First-principles data

r2SCAN gives RuNi4Co in C2/m, No. 12 a shear elastic modulus of 101 GPa, a Young's modulus of 262 GPa, a lateral contraction ratio ν of 0.30, a crystal density of 9.71 g/cm^3, a K of 223 GPa and an elastic anisotropy index Aᵁ of 1.4. r2SCAN gives Pd2LaCa in Pmc2_1, No. 26 a shear elastic modulus of 22.0 GPa, a Young's modulus of 59.2 GPa, a lateral contraction ratio ν of 0.34, a crystal density of 6.66 g/cm^3, a K of 63.1 GPa and an elastic anisotropy index Aᵁ of 0.44. r2SCAN+U gives Ni2ScTaO6 in R3 a shear elastic modulus of 83.9 GPa, a Young's modulus of 220 GPa, a lateral contraction ratio ν of 0.31, a crystal density of 6.72 g/cm^3, a K of 192 GPa and an elastic anisotropy index Aᵁ of 0.04. r2SCAN gives Al5Mn in P-62m, No. 189 a shear elastic modulus of 57.9 GPa, a Young's modulus of 139 GPa, a lateral contraction ratio ν of 0.20, a crystal density of 3.53 g/cm^3, a K of 78.4 GPa and an elastic anisotropy index Aᵁ of 0.18. r2SCAN predicts that Ni16Mn6P7 in Fm-3m, No. 225 has a shear elastic modulus of 101 GPa, a Young's modulus of 258 GPa, a lateral contraction ratio ν of 0.28, a crystal density of 7.59 g/cm^3, a K of 196 GPa and an elastic anisotropy index Aᵁ of 0.00. As measured, CrGa2S4 (spinel, Fd-3m) has a density of 4.31 g/cm³ (X-ray density). r2SCAN+rVV10 gives CrGa2S4 in P-1, No. 2 a shear elastic modulus of 23.3 GPa, a Young's modulus of 58.9 GPa, a lateral contraction ratio ν of 0.26, a crystal density of 3.77 g/cm^3, a K of 37.8 GPa and an elastic anisotropy index Aᵁ of 1.6. r2SCAN gives AlRh2Ca2 in C2/c, No. 15 a shear elastic modulus of 32.9 GPa, a Young's modulus of 86.6 GPa, a lateral contraction ratio ν of 0.32, a crystal density of 5.01 g/cm^3, a K of 77.0 GPa and an elastic anisotropy index Aᵁ of 0.31. r2SCAN gives Ag3P2O8 in P1, No. 1 a shear elastic modulus of 13.9 GPa, a Young's modulus of 37.9 GPa, a lateral contraction ratio ν of 0.37, a crystal density of 4.50 g/cm^3, a K of 47.7 GPa and an elastic anisotropy index Aᵁ of 2.0. r2SCAN predicts that Fe6CdAg4Cs2F26 in Cm, No. 8 has a shear elastic modulus of 19 GPa and a Young's modulus of 50 GPa. r2SCAN gives AgScCr2O8·2H2O in P-1, No. 2 a shear elastic modulus of 19.8 GPa, a Young's modulus of 52.7 GPa, a lateral contraction ratio ν of 0.33, a crystal density of 3.49 g/cm^3, a K of 46.5 GPa and an elastic anisotropy index Aᵁ of 2.1. r2SCAN predicts that SrRhCuIn in R3m has a shear elastic modulus of 22.4 GPa, a Young's modulus of 59.6 GPa, a lateral contraction ratio ν of 0.33, a crystal density of 6.52 g/cm^3, a K of 54.1 GPa and an elastic anisotropy index Aᵁ of 1.7. r2SCAN predicts that Co5NbSc4 in P4/mmm, No. 123 has a shear elastic modulus of 67.3 GPa, a Young's modulus of 169 GPa, a lateral contraction ratio ν of 0.25, a crystal density of 6.11 g/cm^3, a K of 114 GPa and an elastic anisotropy index Aᵁ of 0.01. r2SCAN gives Zn3Au2Ag in Cmmm, No. 65 a shear elastic modulus of 23.2 GPa, a Young's modulus of 65.5 GPa, a lateral contraction ratio ν of 0.41, a crystal density of 12.4 g/cm^3, a K of 123 GPa and an elastic anisotropy index Aᵁ of 11. r2SCAN gives BaY2GeN4 in Cmcm a shear elastic modulus of 85.0 GPa, a Young's modulus of 211 GPa, a lateral contraction ratio ν of 0.24, a crystal density of 5.95 g/cm^3, a K of 134 GPa and an elastic anisotropy index Aᵁ of 0.15. r2SCAN gives Sn3Ag in Pmmm, No. 47 a shear elastic modulus of 12 GPa and a Young's modulus of 32 GPa. r2SCAN gives Sc4ZrCu in P4/mmm a shear elastic modulus of 35.4 GPa, a Young's modulus of 90.2 GPa, a lateral contraction ratio ν of 0.28, a crystal density of 4.18 g/cm^3, a K of 66.9 GPa and an elastic anisotropy index Aᵁ of 0.53. r2SCAN predicts that Ti2PbCaO6 in Amm2, No. 38 has a shear elastic modulus of 51 GPa and a Young's modulus of 130 GPa. r2SCAN predicts that Cu2SrBaO4 in Amm2, No. 38 has a shear elastic modulus of 38.7 GPa, a Young's modulus of 102 GPa, a lateral contraction ratio ν of 0.32, a crystal density of 5.60 g/cm^3, a K of 86.4 GPa and an elastic anisotropy index Aᵁ of 1.8. r2SCAN predicts that PdTi4 in I4/mmm, No. 139 has a shear elastic modulus of 43.1 GPa, a Young's modulus of 116 GPa, a lateral contraction ratio ν of 0.35, a crystal density of 5.98 g/cm^3, a K of 126 GPa and an elastic anisotropy index Aᵁ of 0.60. r2SCAN gives InY2Si2 in P4/mbm, No. 127 a shear elastic modulus of 51.7 GPa, a Young's modulus of 127 GPa, a lateral contraction ratio ν of 0.23, a crystal density of 5.32 g/cm^3, a K of 77.6 GPa and an elastic anisotropy index Aᵁ of 0.49. r2SCAN+U predicts that Ni5Sr6O15 in R32, No. 155 has a shear elastic modulus of 56.4 GPa, a Young's modulus of 146 GPa, a lateral contraction ratio ν of 0.29, a crystal density of 5.46 g/cm^3, a K of 115 GPa and an elastic anisotropy index Aᵁ of 0.66. r2SCAN gives MnNiAl2 in Fm-3m (no spin) a shear elastic modulus of 123 GPa and a Young's modulus of 302 GPa. r2SCAN gives PbZn2B2O6 in Pccn, No. 56 a shear elastic modulus of 22.3 GPa, a Young's modulus of 58.5 GPa, a lateral contraction ratio ν of 0.31, a crystal density of 5.13 g/cm^3, a K of 47.4 GPa and an elastic anisotropy index Aᵁ of 2.6. r2SCAN+D4 gives Li2SiSe3 in Cmc21 a shear elastic modulus of 15 GPa and a Young's modulus of 39 GPa. r2SCAN predicts that BaSc4Ru3Ge in P4/nmm has a shear elastic modulus of 36 GPa and a Young's modulus of 93 GPa. r2SCAN predicts that Co2Sc3Ge4 in C2/m, No. 12 has a shear elastic modulus of 63.7 GPa, a Young's modulus of 160 GPa, a lateral contraction ratio ν of 0.26, a crystal density of 6.09 g/cm^3, a K of 110 GPa and an elastic anisotropy index Aᵁ of 0.56. r2SCAN predicts that ScV3O9 in C2/c has a shear elastic modulus of 24 GPa and a Young's modulus of 58 GPa. r2SCAN gives Pd2Rh3Nb3 in Immm, No. 71 a shear elastic modulus of 83.3 GPa, a Young's modulus of 223 GPa, a lateral contraction ratio ν of 0.34, a crystal density of 10.8 g/cm^3, a K of 229 GPa and an elastic anisotropy index Aᵁ of 0.73. r2SCAN predicts that ScZr3Fe3RuSn4 in Pm has a shear elastic modulus of 47 GPa and a Young's modulus of 123 GPa. r2SCAN predicts that Ga2AgSrGe in Imm2, No. 44 has a shear elastic modulus of 31.7 GPa, a Young's modulus of 81.2 GPa, a lateral contraction ratio ν of 0.28, a crystal density of 6.38 g/cm^3 and a K of 61.2 GPa. r2SCAN gives ZnRh3Cr2 in Pmmm, No. 47 a shear elastic modulus of 83.9 GPa, a Young's modulus of 219 GPa, a lateral contraction ratio ν of 0.31, a crystal density of 9.79 g/cm^3, a K of 190 GPa and an elastic anisotropy index Aᵁ of 2.0. r2SCAN predicts that Cu5Pt6Fe in Immm, No. 71 has a shear elastic modulus of 72.7 GPa, a Young's modulus of 196 GPa, a lateral contraction ratio ν of 0.35, a crystal density of 15.8 g/cm^3, a K of 214 GPa and an elastic anisotropy index Aᵁ of 1.0.